Computed values

Calculations on C6H10N8O8Zn3 (P21/c) with r²SCAN+rVV10 yield a conduction-band effective mass of 8.40 m_e. Calculations on BaZrCl₆ (No. 15) with r²SCAN+rVV10 yield a conduction-band effective mass of 4.20 m_e. Calculations on Ba₃Bi₂F₁₂ (No. 1) with r2SCAN meta-GGA yield a conduction-band effective mass of 2.10 m_e. With r2SCAN meta-GGA, we obtain for Sr₂GeF₈ (No. 12) a conduction-band effective mass of 0.69 m_e. Calculations on Y2HfN2S2 (I4/mmm) with r2SCAN meta-GGA yield a conduction-band effective mass of 0.27 m_e. Calculations on KLiBe₂Bi₂ (No. 164) with r2SCAN meta-GGA (remark: doubtful) yield a conduction-band effective mass of 0.17 m_e. Calculations on C₃₀H₃₈N₆O₄ (No. 2) with r²SCAN+rVV10 yield a conduction-band effective mass of 17.00 m_e. Calculations on Ba₄SSe₃ (No. 47) with r2SCAN meta-GGA (remark: doubtful) yield a conduction-band effective mass of 0.43 m_e. With LAK, we obtain for Lu₂AlNbO₇ (No. 8) ((001) plane strained biaxially by +1.6%) (remark: doubtful) a conduction-band effective mass of 2.79 m_e. Calculations on LuTa₃O₉ (No. 62) with r2SCAN meta-GGA yield a conduction-band effective mass of 1.40 m_e. Calculations on MgNbO₃F (No. 12) with r2SCAN meta-GGA yield a conduction-band effective mass of 2.70 m_e. Calculations on RbClF (No. 139) with DFT (PBEsol) yield a conduction-band effective mass of 1.46 m_e. With r²SCAN+rVV10, we obtain for C₁₈H₁₄O₂ (No. 2) a conduction-band effective mass of 3.20 m_e. With DFT (PBEsol), we obtain for Sn₂Ge₃Se₂TeS₂ (No. 8) a conduction-band effective mass of 0.18 m_e. With r²SCAN+rVV10, we obtain for NpSn₂Cl₈ (No. 12) a conduction-band effective mass of 12.00 m_e. With r2SCAN meta-GGA, we obtain for Mg₅P₈ (No. 12) a conduction-band effective mass of 0.30 m_e. With r²SCAN+rVV10, we obtain for K₂PbBr₄ (No. 65) a conduction-band effective mass of 0.79 m_e. With r2SCAN meta-GGA, we obtain for PbMgS2 (R-3m) a conduction-band effective mass of 0.34 m_e. Calculations on Cs2CdPH (P21/m) with HSE06 hybrid DFT yield a conduction-band effective mass of 0.43 m_e. With DFT-LDA, we obtain for VInBiF6 (P3) a conduction-band effective mass of 0.96 m_e. Calculations on Bi2Ga4O9 (Pbam) with r2SCAN meta-GGA yield a conduction-band effective mass of 0.66 m_e. With r²SCAN+U, we obtain for RaMn(PO₄)₂ (No. 12) a conduction-band effective mass of 16.00 m_e. With DFT (PBEsol), we obtain for Bi₃O₄Br (No. 123) a conduction-band effective mass of 0.25 m_e. Calculations on Rb₂LiGa₃F₁₂ (No. 166) with r2SCAN meta-GGA yield a conduction-band effective mass of 0.57 m_e.